First-principles data

PET-OMAD-S (machine-learned potential) predicts that LuCuGe (No. 194) has a unit cell volume (Z = 2) of 105.0 Å³ and a volume per atom of 17.50 Å³.
r2SCAN+D3(BJ) predicts that H2Cl3 (No. 43) has a volume of the conventional unit cell of 734.7 Å³, a number of atoms in the cell of 40 and a volume per atom of 18.37 Å³.
r2SCAN+U predicts that MnHfO3 (R-3) has a unit cell volume (hexagonal axes) of 366.3 Å³ and a number of formula units Z of 6.
r2SCAN meta-GGA gives CoNiGa8 (I4/mmm) a unit cell volume of 337.6 Å³ and a number of formula units Z of 2.